Al2CoRu [P4/mmm] by SevenNet-0 (machine-learned potential) => cell volume (4 atoms) 50.73 Å³
TcCoBi2O6 [C2/c] by r²SCAN+U => cell volume (Z = 4) 510.8 Å³, volume per atom 12.77 Å³
L12 Cu3Au by PET-OMAD-S (machine-learned potential) => cell volume 51.11 Å³, number of atoms in the cell 4
Hf2Au4ZnIn [P4/mmm] by DFT (r2SCAN) => cell volume (Z = 1) 146.2 Å³
In3Ru [P42/mnm] by DFT (r2SCAN) => cell volume 360.0 Å³, number of atoms in the cell 16
PtAg2Cl6 [Fm-3m] by DFT (r2SCAN) => cell volume (36 atoms) 826.5 Å³
CdRb2O2 [Ibam] by DFT (LDA) => cell volume 404.5 Å³, number of atoms in the cell 20
SiO2 [Ima2] by DFT-PBEsol => cell volume 437.0 Å³, number of atoms in the cell 24
GaCuCl4 [P-42c] by DFT (r2SCAN) => cell volume 299.4 Å³, number of atoms in the cell 12
Zr3TaSi2 [Fmm2] by DFT (r2SCAN) => cell volume (24 atoms) 440.4 Å³
TaRu8 [I4/mmm] by DFT (r2SCAN) => cell volume (Z = 2) 253.6 Å³
GeSi3O8 [P2/m] by DFT (r2SCAN) => cell volume (12 atoms) 98.04 Å³